Calculations on cubic scandium fluoride with PBE0 yield a unit cell volume of 65.56 Å³, a number of formula units Z of 1 and a volume per atom of 16.39 Å³.